DFT results

Q: What does r²SCAN give for FrO₈Se₂Sm (space group P3̄)?
A: The volume of the unit cell (12 atoms) is 244.7 Å³.

Task: estimate the DFT-LDA result for AsIn₄P₃ (space group I4̄2m).
Answer: volume of the unit cell 404.2 Å³ and number of formula units Z 2

Task: estimate the DFT-LDA result for CaGe₃Mg₄ (space group P4/mmm).
Answer: volume of the unit cell 168.1 Å³ and number of formula units Z 1

Task: estimate the r²SCAN result for Ba3Pd2In4 (space group C2/m).
Answer: volume of the unit cell 553.7 Å³ and number of atoms in the cell 18

Task: estimate the r²SCAN result for Al₆Cu₂FeRu₃ (space group I4mm).
Answer: volume of the unit cell (Z = 2) 310.2 Å³

Task: estimate the GGA-PBE result for BiGeSbTe₄ (space group I4̄m2).
Answer: volume of the unit cell (Z = 2) 469.2 Å³

Task: estimate the MACE-MPA-0 (machine-learned potential) result for ordered AlSb₀.₂₅As₀.₇₅ (space group P4̄3m).
Answer: volume of the unit cell 197.8 Å³, number of atoms in the cell 8 and volume per atom 24.73 Å³

Task: estimate the optB88-vdW result for NaCl-type SSr.
Answer: volume of the unit cell (Z = 4) 219.9 Å³ and volume per atom 27.49 Å³

Q: What does r²SCAN give for AlInLiRh (space group F4̄3m)?
A: The volume of the unit cell (Z = 4) is 243.8 Å³ and the volume per atom is 15.24 Å³.

Q: What does PBE+D3 give for ClF₃Rb₄ (space group Pm3̄m)?
A: The volume of the unit cell is 220.8 Å³ and the number of formula units Z is 1.

Q: What does mBEEF give for BCCs (space group P6̄m2)?
A: The volume of the unit cell (3 atoms) is 45.38 Å³ and the volume per atom is 15.13 Å³.

Q: What does GGA-PBEsol give for marcasite FeS₂?
A: The volume of the unit cell is 78.07 Å³ and the number of atoms in the cell is 6.

Q: What does HSE give for Hf₂NiSi₂ (space group C2/m)?
A: The volume of the unit cell is 310.4 Å³, the number of atoms in the cell is 20 and the volume per atom is 15.52 Å³.

Task: estimate the rev-vdW-DF2 result for Re₂SSe₃ (space group P3m1) (remark: doubtful: it relaxed to a cell whose proportions differ from the given one's by over 8%).
Answer: volume of the unit cell 115.2 Å³, number of formula units Z 1 and volume per atom 19.19 Å³

Task: estimate the HSE12 result for CuIrVW (space group Pmmm).
Answer: volume of the unit cell 53.93 Å³ and number of atoms in the cell 4

Task: estimate the r²SCAN result for AgScZn (space group P6₃/mmc).
Answer: volume of the unit cell (6 atoms) 108.4 Å³

Task: estimate the r²SCAN result for SSbZr₂ (space group R3m).
Answer: volume of the unit cell (hexagonal axes, 12 atoms) 250.9 Å³

Q: What does r2SCAN+U+rVV10 give for Cl₃FeIn (space group C2/c)?
A: The volume of the unit cell (Z = 4) is 473.0 Å³.

Task: estimate the r²SCAN result for L10 FeGaNi₂ (space group I4/mmm).
Answer: volume of the unit cell (8 atoms) 93.28 Å³

Q: What does PBE+U give for NaO₅SiV (space group C2/c)?
A: The volume of the unit cell (Z = 4) is 365.4 Å³.

Q: What does TPSS give for LiS₂Y (space group P4/mmm)?
A: The volume of the unit cell is 80.43 Å³ and the number of formula units Z is 1.

Task: estimate the rev-vdW-DF2 result for CdTi (space group P4/nmm).
Answer: volume of the unit cell (Z = 2) 74.56 Å³

Q: What does r²SCAN give for ClFMg (space group P4/nmm)?
A: The volume of the unit cell (6 atoms) is 93.18 Å³ and the volume per atom is 15.53 Å³.

Task: estimate the PBE+U result for CEuPt₂ (space group P6₂22).
Answer: volume of the unit cell (12 atoms) 205.7 Å³

Task: estimate the r²SCAN result for Ba₃O₁₆Pb₃V₄ (space group P1).
Answer: volume of the unit cell (Z = 1) 403.8 Å³

Q: What does r²SCAN give for CaCo₂O₄ (space group Fd3̄m)?
A: The volume of the unit cell (56 atoms) is 600.0 Å³ and the volume per atom is 10.71 Å³.

Q: What does r²SCAN give for MgB2C6 (space group P21/c)?
A: The volume of the unit cell is 174.6 Å³ and the number of formula units Z is 2.

Task: estimate the GGA-PBEsol result for GeO₂ (space group C222₁).
Answer: volume of the unit cell 391.7 Å³, number of formula units Z 8 and volume per atom 16.32 Å³

Task: estimate the SevenNet-0+D3(BJ) (machine-learned potential) result for MoS₃SeW (space group Cm).
Answer: volume of the unit cell 431.1 Å³ and number of formula units Z 4

Task: estimate the GGA-PBE result for monoclinic Ga2S3 (space group Cc).
Answer: volume of the unit cell (20 atoms) 457.2 Å³

Q: What does r2SCAN+U give for InIrO₅Ti (space group Pnma)?
A: The volume of the unit cell is 359.0 Å³, the number of formula units Z is 4 and the volume per atom is 11.22 Å³.

Task: estimate the PET-OMat-S (machine-learned potential) result for Na2LaScTe4 (space group P2/m).
Answer: volume of the unit cell (8 atoms) 259.4 Å³